Calculated properties

compound & space group & method & result \\
\hline
V2WSi2 & P4/mbm & PBEsol & cell volume V (Z = 2) 132.2 Å³ \\
In$_{2}$Ga$_{3}$P$_{5}$ & R3m, #160 & r²SCAN & cell volume V (hexagonal axes) 672.5 Å³; number of formula units Z 3 \\
Si$_{2}$SnGe & P4/mmm, #123 & PET-OMAD-S (machine-learned potential) & cell volume V 78.56 Å³; number of formula units Z 1; volume per atom 19.64 Å³ \\
Ag & - & PBE+D3(BJ) & cell volume V (4 atoms) 67.36 Å³ \\
La$_{2}$Ni$_{3}$Ge & P$\bar{6}$m2, #187 & LDA & cell volume V (Z = 1) 113.1 Å³ \\
Ta$_{3}$Ti$_{2}$CN$_{4}$ & P$\bar{6}$m2, #187 & PBEsol & cell volume V 104.0 Å³; number of atoms in the cell 10 \\
Ba2La4As3O2 & I4/mmm & r²SCAN+rVV10 & cell volume V 598.2 Å³; number of formula units Z 2 \\
NaCaAs & P4/nmm, #129 & r²SCAN & cell volume V 147.2 Å³; number of formula units Z 2 \\
ScGe$_{2}$TaO$_{6}$ & Amm2, #38 & MS1 & cell volume V (Z = 2) 274.0 Å³ \\
RhCo$_{4}$Ni & P3m1, #156 & PBEsol & cell volume V 66.49 Å³; number of atoms in the cell 6 \\
NbAs$_{2}$ & C2/m, #12 & PBEsol & cell volume V (12 atoms) 212.6 Å³ \\
In$_{6}$I$_{5}$Br & C2/m, #12 & r²SCAN+rVV10 & cell volume V 913.2 Å³; number of atoms in the cell 24 \\
Ag$_{4}$AsI & I4/mmm, #139 & LDA & cell volume V 255.6 Å³; number of formula units Z 2 \\
NaAgTeI$_{6}$ & R3, #146 & r²SCAN+D3(BJ) & cell volume V (hexagonal axes) 1001 Å³; number of atoms in the cell 27 \\
PrNb$_{3}$O$_{9}$ & P2$_{1}$/c, #14 & r²SCAN & cell volume V (52 atoms) 677.0 Å³; volume per atom 13.02 Å³ \\
cubic BaSnO$_{3}$ & - & AM05 & cell volume V 70.30 Å³; number of formula units Z 1 \\